{"compound": "Al₂Cu₃Pt₂ (11-20) surface", "space_group": "#160", "system": "thickness t = 4.1 Å", "method": "PBEsol", "density of states N(E) averaged over approximately E_F ± 0.2 eV [states/eV per atom]": 0.698}
{"compound": "ReK₃O₄", "space_group": "#121", "method": "r²SCAN", "density of states effective mass for electrons [mₑ]": 12, "effective density of states in the conduction band at room temperature [cm⁻³]": 1.1e+21, "energy offset of the second conduction band from the first [eV]": 0.07, "effective hole mass [mₑ]": 11, "hole DOS mass m_dh [mₑ]": 23, "effective valence band density of states (300 K) [cm⁻³]": 2.7e+21}
{"compound": "SrMg4Sn3", "space_group": "P4/mmm", "method": "r²SCAN", "absorption cross section per unit volume of a small sphere in water from 400 to 700 nm [μm²/μm³]": 7.0, "absorption cross section per unit volume of a small sphere in water from 700 to 1350 nm [μm²/μm³]": 1.5}
{"compound": "Ruddlesden-Popper ZrBa₂S₄", "method": "MS2", "formation energy from the elements [eV atom⁻¹]": -2.11}
{"compound": "Al₃Ni₂V", "space_group": "#123", "method": "r²SCAN", "orbital-resolved DOS at E_F for V 3d (eV⁻¹ per V atom)": 0.58, "orbital-resolved DOS at E_F for Ni 3d (eV⁻¹ per Ni atom)": 0.36, "orbital-resolved DOS at E_F for Al 3p (eV⁻¹ per Al atom)": 0.17}
{"compound": "MgCo2SbO6", "space_group": "R3", "method": "r2SCAN+U", "root mean square atomic displacement (Mg, ∥ c, 298 K) [angstrom]": 0.071, "rms vibrational amplitude of magnesium in a direction perpendicular to c at 298 K [angstrom]": 0.069, "root mean square atomic displacement (Co, ∥ c, 298 K) [angstrom]": 0.066, "rms vibrational amplitude of cobalt in a direction perpendicular to c at 298 K [angstrom]": 0.058, "root mean square atomic displacement (Sb, ∥ c, 298 K) [angstrom]": 0.056, "rms vibrational amplitude of antimony in a direction perpendicular to c at 298 K [angstrom]": 0.051}
{"compound": "VTiSi₄", "space_group": "#22", "method": "r²SCAN", "net magnetization [μ_B/atom]": 0.00}
{"compound": "Li6NBr3", "space_group": "Fm-3m", "method": "r²SCAN", "d_NN(Li–N) [angstrom]": 1.89, "d_NN(Li–Br) [angstrom]": 2.59}